DFT results

compound	symmetry	theory	result
ScMgHf2	P4mm	r²SCAN	magnitude of e²qQ/h at the Mg site 2.94 MHz; highest zero-field quadrupole resonance frequency of the Mg nuclei 0.882 MHz
AgK₄Br₆	#128	r2SCAN+rVV10 shifted to the HSE06 gap	direct absorption edge (α = 10 μm⁻¹) 0.92 eV; ideal PCE at 0.5 μm absorber thickness (direct transitions only) 24.8 %